Simulation summary

At the r²SCAN+U level, FeCuRaF₇ (C2) shows a unit-cell volume (Z = 4) of 546.0 Å³.

According to HSE06+D3, Bi₂OS₂ (P4/nmm) has a volume of the conventional unit cell (10 atoms) of 215.7 Å³.

At the rVV10 level, SnNbHf₂ (P4/mmm) shows a unit cell volume of 85.59 Å³ and a number of formula units Z of 1.

At the r²SCAN+U level, Fe₃B₇O₁₃I (R3c) shows a conventional cell volume (hexagonal axes, Z = 6) of 1384 Å³.

At the r2SCAN meta-GGA level, Pd2HfS4 (I41/a) shows a cell volume of 500.1 Å³ and a number of formula units Z of 4.

According to r2SCAN meta-GGA, Ti4N4SO (Cm) has a conventional cell volume (Z = 2) of 334.7 Å³ and a volume per atom of 16.73 Å³.

At the r2SCAN meta-GGA level, SnZnPtRh (Pmmm) shows a cell volume of 62.18 Å³, a number of atoms in the cell of 4 and a volume per atom of 15.55 Å³.

According to MACE-MPA-0 (machine-learned potential), α-ThSi2-type LaGe2 (I41/amd) has a unit-cell volume of 292.6 Å³, a number of atoms in the cell of 12 and a volume per atom of 24.38 Å³.

At the DFT (PBEsol) level, Ru₃WO₈ (C2/m) shows a unit cell volume (Z = 2) of 253.5 Å³.

According to r2SCAN meta-GGA, AgNaO₂ (C2/c) has a unit cell volume (16 atoms) of 237.1 Å³.

At the HSE06 hybrid DFT level, B35 FeGe shows a volume of the conventional unit cell of 93.55 Å³, a number of formula units Z of 3 and a volume per atom of 15.59 Å³.

According to r²SCAN+rVV10, SnCeNa₂Cl₈ (P2/m) has a cell volume V (Z = 1) of 329.3 Å³.

At the DFT (PBEsol) level, YSb₂ (P6/mmm) shows a conventional cell volume of 78.35 Å³ and a number of formula units Z of 1.

At the PET-MAD-S 1.6 (machine-learned potential) level, TlY₂RbSe₄ (P6̄m2) shows a cell volume (Z = 1) of 240.1 Å³ and a volume per atom of 30.02 Å³.

According to r2SCAN meta-GGA, Mg6ZnAl (Cmmm) has a volume of the unit cell (16 atoms) of 321.6 Å³.

According to DFT-LDA, PbSrGe₂O₆ (Fm3̄m) has a volume of the unit cell of 441.0 Å³ and a number of formula units Z of 4.

According to PET-MAD-S 1.6 (machine-learned potential), rock-salt SnAs has a conventional cell volume (Z = 4) of 191.2 Å³.

At the PET-OMat-S+D3(BJ) (machine-learned potential) level, Sb₄S₃Te₃ (C2/m) shows a conventional cell volume of 566.6 Å³, a number of atoms in the cell of 20 and a volume per atom of 28.33 Å³.

According to r²SCAN+rVV10, C₁₆H₂₁NOTi (P1̄) has a volume of the unit cell (Z = 2) of 697.6 Å³ and a volume per atom of 8.720 Å³.

At the HSE06 hybrid DFT level, V2Rh3 (Immm) shows a unit-cell volume (10 atoms) of 133.4 Å³ and a volume per atom of 13.34 Å³.

According to r²SCAN+rVV10, WIrSe₅ (P1̄) has a cell volume V (56 atoms) of 1191 Å³ and a volume per atom of 21.27 Å³.

According to HSE06 hybrid DFT, Al₆CuAg (Fm3̄m) has a unit cell volume of 512.4 Å³ and a number of atoms in the cell of 32.

According to HSE06 hybrid DFT, CuAl5O8 (F-43m) has a cell volume (Z = 4) of 515.3 Å³ and a volume per atom of 9.201 Å³.

At the MACE-MPA-0 (machine-learned potential) level, GaScAl2O6 (Imm2) shows a volume of the conventional unit cell of 192.0 Å³ and a number of atoms in the cell of 20.